Simulation summary

At the HSE06 level, NbN2F5 (space group Imm2) shows a calculated smallest direct gap of 7.22 eV and a calculated Eg (with SOC) of 7.18 eV. At the r²SCAN level, Sr2PtO8H8 (space group P2_1/c) shows a calculated smallest direct gap of 3.11 eV and a calculated Eg (with SOC) of 3.07 eV.